Simulation summary

TaVSi2P2 (P4mm, tetragonal)
functional: PET-OMat-S (machine-learned potential)
lowest zone-centre optic mode frequency (negative when imaginary): 149.6 cm⁻¹

SrIn4AgPd2 (Immm, orthorhombic)
functional: DFT-HSE06
lowest zone-centre optic mode frequency (negative when imaginary): 45.73 cm⁻¹

CoAuCu (P3m1), +3% biaxial strain in the (11-20) plane, other dimensions held
functional: DFT-r2SCAN
lowest zone-centre optic mode frequency (negative when imaginary): 44.58 cm⁻¹

Pb2TaO4 (I4/mmm, tetragonal)
functional: DFT-HSE06
lowest zone-centre optic mode frequency (negative when imaginary): -67.24 cm⁻¹

CsAgAsCl6 (C2, monoclinic), +0.5% axial strain in the [001] direction
functional: DFT-r2SCAN
lowest zone-centre optic mode frequency (negative when imaginary): 24.13 cm⁻¹

NiCuBi2 (P-3m1, trigonal)
functional: DFT (LDA)
lowest zone-centre optic mode frequency (negative when imaginary): 82.38 cm⁻¹

MgGaScSe2Te2 (C2, monoclinic)
functional: DFT-PBEsol
lowest zone-centre optic mode frequency (negative when imaginary): 45.30 cm⁻¹

Hf2PtSe3STe2 (Cm, monoclinic)
functional: r²SCAN+D3(BJ)
lowest zone-centre optic mode frequency (negative when imaginary): 44.46 cm⁻¹

Rh3Pt3Au2Zn4 (I4/mmm, tetragonal)
functional: DFT-r2SCAN
lowest zone-centre optic mode frequency (negative when imaginary): 70.51 cm⁻¹

MgIn2Se4 (R-3m, rhombohedral)
functional: PET-OMAD-S+D3(BJ) (machine-learned potential)
lowest zone-centre optic mode frequency (negative when imaginary): 28.94 cm⁻¹

Y2GeMoO8 (I-4, tetragonal)
functional: DFT-r2SCAN
lowest zone-centre optic mode frequency (negative when imaginary): 98.96 cm⁻¹

In4GaPSb4 (R3m, rhombohedral)
functional: DFT-PBEsol
lowest zone-centre optic mode frequency (negative when imaginary): 26.15 cm⁻¹